Crystal  Space group  Functional  Wire-grid PER at 365 nm [dB]  TM transmittance of the wire-grid polarizer at 365 nm [%]
ordered Hf0.5Zr0.5N  R-3m, rhombohedral  Meep, on r²SCAN  0.2  34